DFT results

| compound | symmetry | system | functional | remark | result |
|---|---|---|---|---|---|
| CaAl2SiO6 | C2/c, #15 | - | r2SCAN shifted to the HSE06 gap | - | direct absorption edge (α = 1 μm⁻¹) 6.87 eV; computed absorption edge offset above Eg 0.73 eV; direct absorption edge (α = 10 μm⁻¹) 7.74 eV; absorption coefficient at 589 nm from direct transitions 0.00 per μm; ideal PCE at 0.5 μm absorber thickness (direct transitions only) 0.0 % |
| PbSiAs2 | I-42d | - | r2SCAN | - | formation energy per atom -0.02 eV/atom |
| Co2ZnSi | Fm-3m, #225 | (110)-oriented surface, 7.9 Å slab | PBEsol | - | E_surf 1.94 J m-2 |
| BaIn2Se4 | Fddd, #70 | antisite Se on the In sublattice, 32h site at (0.09, 0.3, 0.25), under the most favorable growth conditions for the defect | r2SCAN+rVV10 with HSE06 band edges | further charges may be stable | energy of formation for net charge +3 with the electron chemical potential at the VBM 0.16 eV; energy of formation for net charge +2 with the electron chemical potential at the VBM 0.30 eV; energy of formation for net charge +1 with the electron chemical potential at the VBM 0.45 eV; energy of formation for net charge 0 with the electron chemical potential at the VBM 1.47 eV; energy of formation for net charge -1 with the electron chemical potential at the VBM 2.68 eV; energy of formation for net charge -2 with the electron chemical potential at the VBM 4.97 eV |
| SnS on ZrSeS | - | - | HSE06 with r2SCAN's spin-orbit shift | - | computed bandgap of ZrSeS 1.376 eV; computed bandgap of SnS 2.126 eV |
| Fe4AlSi3 | P4/mmm | -2.4% biaxial strain in the (100) plane | MS-PBEl | - | reflectance at 589 nm 40.68 %; n(589 nm) 3.883; extinction coefficient κ (λ = 589 nm) 1.531; n(193 nm) 3.203; extinction coefficient κ (λ = 193 nm) 1.821 |
| chalcopyrite CuGaS2 | I-42d | (110) surface, ending in CuGaS2 over CuGaS2 | r2SCAN | - | outward shift δz of outer Ga atoms with respect to mid-slab -0.51 Å; outward shift δz of outer Cu atoms with respect to mid-slab -0.49 Å |
| RbCdPuTe3 | Cmcm, #63 | - | r2SCAN+rVV10 | - | number of electrons in occupied 4p states per Rb atom 6.0; band center ε_4p − E_VBM of occupied Rb states -11.58 eV; number of electrons in occupied 4d states per Cd atom 10; band center ε_4d − E_VBM of occupied Cd states -8.95 eV; number of electrons in occupied 6d states per Pu atom 2.2; number of electrons in occupied 5f states per Pu atom 5.4 |
| YZrIr2Al | F222 | - | r2SCAN | - | mean atomic volume 19.9 A^3/atom |
| C15 LaIr2 | - | - | r2SCAN | - | average linear CTE at 1000 K 9.0 ppm/K; average linear CTE at 1300 K 9.1 ppm/K |
| Fr2Li2P2Se6 | C2/m, #12 | - | r2SCAN+rVV10 | - | number of electrons in occupied 3p states per P atom 3.0; number of electrons in occupied 4p states per Se atom 4.7; band center ε_4p − E_VBM of occupied Se states -1.92 eV |
| C22H22CoN8O6S2 | P-1 | - | r2SCAN+rVV10 | - | local magnetic moment on Co 2.59 μ_B |
| MnPtGe | P-6m2, #187 | - | r2SCAN | - | formation energy per atom -0.45 eV/atom |
| paradamite (Zn2(AsO4)(OH)) | - | holes in the valence band | r2SCAN+SOC | - | Seebeck coefficient S at T = 600 K and doping concentration 1e+18 cm⁻³ 785 uV/K; Seebeck coefficient S at T = 600 K and doping concentration 1e+19 cm⁻³ 586 uV/K; Seebeck coefficient S at T = 600 K and doping concentration 1e+20 cm⁻³ 388 uV/K; Seebeck coefficient S at T = 600 K and doping concentration 1e+21 cm⁻³ 190 uV/K |
| Na6WP4 | P63mc | - | r2SCAN+SOC | The undoped crystal's own electrons and holes change the coefficient by 10 μV/K or more up to 10¹⁸ per cm³ at 900 K, and the second set's often at heavier doping and lower temperature too. Those values hang on the gap, and on giving electrons and holes the same relaxation time. r2SCAN usually makes a gap too narrow. HSE06 gives these bands a gap of 1.80 eV | undoped Seebeck coefficient at 900 K in the density-of-states scattering model -331 uV/K |
| TiRu5Al4 | P4/mmm, #123 | - | r2SCAN | - | mean atomic volume 13.5 A^3/atom |
| V2AuSn | I4/mmm, #139 | - | r2SCAN+SOC | - | orbital moment μL of V for spins parallel to the c axis -0.031 μ_B; orbital moment μL of V for spins parallel to the a axis -0.031 μ_B |
| KCo(SO4)2 | P-1, #2 | - | HSE06 | - | computed direct gap Eg^dir 2.73 eV |
| AgPSe3F6 | C2/m, #12 | - | r2SCAN+SOC | - | electrical conductivity per relaxation time σ/τ of the undoped material at 900 K 2.8e-05 ×10¹⁸ per Ω m s |
| Na3Sr2RuO6 | C2/m, #12 | - | r2SCAN | - | number of electrons in occupied 4d states per Ru atom 5.6; band center ε_4d − E_VBM of occupied Ru states -3.81 eV; number of electrons in occupied 2p states per O atom 5.1; band center ε_2p − E_VBM of occupied O states -2.08 eV |
| Y4GeAsS2 | P2/m, #10 | - | r2SCAN | - | g(EF) 0.21 per eV per atom |
| Ge2Ta2O9 | R-3c | - | HSE06 | - | computed direct gap Eg^dir 5.20 eV; computed Eg (with SOC) 5.11 eV |
| ZrAu6In | Pmm2, #25 | - | r2SCAN | - | imaginary part of the interband dielectric function at 3 eV 15; imaginary part of the interband dielectric function at 5 eV 6.8 |
| SrCu2Ga3 | P6/mmm, #191 | - | r2SCAN | - | distance between the nearest copper and gallium atoms 2.58 Å; distance between the nearest strontium and copper atoms 3.15 Å |